First-principles data

At the EAM (force field) level, Fe<sub>4</sub>CoNi<sub>15</sub> (P4/mmm, #123) shows a cell volume of 221.3 Å³, a number of formula units Z of 1 and a volume per atom of 11.07 Å³.
According to DFT-PBE, HfTi3O8 (Immm) has a cell volume of 268.8 Å³ and a number of formula units Z of 2.
According to DFT-HSE06, NaLaAs<sub>2</sub> (P2<sub>1</sub>/m, #11) has a cell volume of 196.0 Å³, a number of formula units Z of 2 and a volume per atom of 24.50 Å³.
At the DFT-r2SCAN level, MnPd<sub>3</sub>Ag<sub>4</sub> (Immm, #71) shows a cell volume of 257.4 Å³ and a number of formula units Z of 2.
According to DFT-PBEsol, Hg<sub>3</sub>SeTe<sub>2</sub> (I-4m2, #119) has a cell volume of 393.2 Å³, a number of atoms in the cell of 12 and a volume per atom of 32.76 Å³.
According to DFT-HSE06, Mg<sub>2</sub>ZnO<sub>3</sub> (Immm, #71) has a cell volume of 113.4 Å³ and a number of atoms in the cell of 12.
According to DFT-PBEsol, La<sub>4</sub>P<sub>3</sub>Se (Pm-3m, #221) has a cell volume (8 atoms) of 214.1 Å³.
At the DFT-r2SCAN level, MgRhSb (Pnma) shows a cell volume of 232.3 Å³ and a number of atoms in the cell of 12.
At the SevenNet-l3i5 (machine-learned potential) level, 2H-GaSb shows a cell volume (4 atoms) of 119.1 Å³.
According to DFT-r2SCAN, NbB2 (R-3m) has a cell volume (hexagonal axes) of 260.8 Å³, a number of atoms in the cell of 27 and a volume per atom of 9.660 Å³.
According to DFT-r2SCAN, Mg<sub>2</sub>ZrIr<sub>3</sub> (Cmmm, #65) has a cell volume of 377.9 Å³, a number of formula units Z of 4 and a volume per atom of 15.74 Å³.
According to DFT-PBEsol, CsRbNi<sub>2</sub>Cl<sub>6</sub> (P-6m2, #187) has a cell volume of 246.7 Å³, a number of formula units Z of 1 and a volume per atom of 24.67 Å³.
According to r²SCAN+rVV10, Ba2HgO3 (Immm) has a cell volume (Z = 2) of 226.9 Å³.
According to r²SCAN+rVV10, C<sub>11</sub>H<sub>15</sub>Cl<sub>2</sub>NO<sub>6</sub> (P-1, #2) has a cell volume (Z = 2) of 647.5 Å³ and a volume per atom of 9.250 Å³.
At the BEEF-vdW level, NiWTe (P3m1, #156) shows a cell volume (3 atoms) of 52.79 Å³ and a volume per atom of 17.60 Å³.
According to DFT-PBEsol, Li<sub>4</sub>SrBi<sub>2</sub> (R-3m, #166) has a cell volume (hexagonal axes) of 500.6 Å³ and a number of atoms in the cell of 21.
At the DFT-r2SCAN level, LiLaGa<sub>6</sub> (P4/mmm, #123) shows a cell volume of 152.4 Å³ and a number of formula units Z of 1.
At the rev-vdW-DF2 level, Bi<sub>4</sub>GeTe<sub>7</sub> (P-3m1, #164) shows a cell volume (12 atoms) of 401.6 Å³.
At the DFT-HSE06 level, Ti<sub>6</sub>Si<sub>2</sub>C (P4/mmm, #123) shows a cell volume of 130.5 Å³ and a number of formula units Z of 1.
At the PET-OMAD-S (machine-learned potential) level, MgNbCu<sub>4</sub> (F-43m, #216) shows a cell volume of 322.1 Å³, a number of formula units Z of 4 and a volume per atom of 13.42 Å³.
According to DFT-PBEsol, Ga<sub>4</sub>AlPAs<sub>4</sub> (I-4m2, #119) has a cell volume of 443.3 Å³ and a number of formula units Z of 2.
At the PET-OMat-S (machine-learned potential) level, WC-type VN shows a cell volume (2 atoms) of 17.22 Å³.
At the DFT-r2SCAN level, Cd(SeCN)2 (C2/m) shows a cell volume (14 atoms) of 304.8 Å³ and a volume per atom of 21.77 Å³.
According to r²SCAN+rVV10, Li<sub>2</sub>ThCl<sub>8</sub> (C2/m, #12) has a cell volume (22 atoms) of 641.7 Å³ and a volume per atom of 29.17 Å³.